In the lab, Mo2C (phase not stated) shows a bulk modulus of 307 GPa. r2SCAN predicts that dimolybdenum carbide (Pnnm) has a pressure derivative of the highest mode frequency of 3.6 cm-1/GPa, a Grüneisen parameter of the highest-frequency mode of 1.66, a minimum mode Grüneisen parameter γ_min (ω ≥ 50 cm-1) of 1.42 and an elastic bulk modulus of 306 GPa.

r2SCAN gives β-K2SO4-type thallium selenate a pressure derivative of the highest mode frequency of 1.4 cm-1/GPa, a Grüneisen parameter of the highest-frequency mode of 0.04 and an elastic bulk modulus of 23 GPa.

r2SCAN gives LaNi4B (P6/mmm) a pressure derivative of the highest mode frequency of 5.4 cm-1/GPa, a Grüneisen parameter of the highest-frequency mode of 1.44, a minimum mode Grüneisen parameter γ_min (ω ≥ 50 cm-1) of 0.2 and an elastic bulk modulus of 154 GPa.

r2SCAN gives TaMoN (P4/nmm) a pressure derivative of the highest mode frequency of 3.3 cm-1/GPa, a Grüneisen parameter of the highest-frequency mode of 1.78, a minimum mode Grüneisen parameter γ_min (ω ≥ 50 cm-1) of 1.1 and an elastic bulk modulus of 321 GPa.

r2SCAN gives Ga3AlO6 (R-3) a pressure derivative of the highest mode frequency of 4.2 cm-1/GPa, a Grüneisen parameter of the highest-frequency mode of 1.35, a minimum mode Grüneisen parameter γ_min (ω ≥ 50 cm-1) of 0.93 and an elastic bulk modulus of 240 GPa.

r2SCAN predicts that ScAg₂ (I4/mmm) has a pressure derivative of the highest mode frequency of 4.1 cm-1/GPa, a Grüneisen parameter of the highest-frequency mode of 1.87, a minimum mode Grüneisen parameter γ_min (ω ≥ 50 cm-1) of 1.74 and an elastic bulk modulus of 98 GPa.

r2SCAN gives BaBOF₃ (P2₁/c) a pressure derivative of the highest mode frequency of 0.7 cm-1/GPa, a Grüneisen parameter of the highest-frequency mode of 0.03, a minimum mode Grüneisen parameter γ_min (ω ≥ 50 cm-1) of -0.13 and an elastic bulk modulus of 46 GPa.

r2SCAN+U predicts that ZnMn₃O₇ (R-3) has a pressure derivative of the highest mode frequency of 5.6 cm-1/GPa, a Grüneisen parameter of the highest-frequency mode of 0.78, a minimum mode Grüneisen parameter γ_min (ω ≥ 50 cm-1) of 0.0 and an elastic bulk modulus of 99 GPa.

r2SCAN predicts that Sr₂Cu₃O₅ (Cmmm) has a pressure derivative of the highest mode frequency of 4.8 cm-1/GPa, a Grüneisen parameter of the highest-frequency mode of 0.85, a minimum mode Grüneisen parameter γ_min (ω ≥ 50 cm-1) of 0.57 and an elastic bulk modulus of 103 GPa.

Experiment gives Ni2SiO4 (Pnma) a bulk modulus of 165.3 GPa (olivine, single crystal, 298 K, adiabatic, Hill average of single-crystal constants, Brillouin scattering). r2SCAN+U gives Ni2SiO4 (Pnma) a pressure derivative of the highest mode frequency of 4.9 cm-1/GPa, a Grüneisen parameter of the highest-frequency mode of 0.81, a minimum mode Grüneisen parameter γ_min (ω ≥ 50 cm-1) of 0.2 and an elastic bulk modulus of 160 GPa.

r2SCAN predicts that CaCu₂Sn₂ (C2/m) has a pressure derivative of the highest mode frequency of 4.8 cm-1/GPa, a Grüneisen parameter of the highest-frequency mode of 1.52, a minimum mode Grüneisen parameter γ_min (ω ≥ 50 cm-1) of 1.3 and an elastic bulk modulus of 69 GPa.

Experiment gives SrO (Fm-3m) a bulk modulus of 91 GPa (halite, 298 K, isothermal). r2SCAN predicts that NaCl-type strontium oxide has a pressure derivative of the highest mode frequency of 6.4 cm-1/GPa, a Grüneisen parameter of the highest-frequency mode of 2.80, a minimum mode Grüneisen parameter γ_min (ω ≥ 50 cm-1) of 2.8 and an elastic bulk modulus of 94 GPa.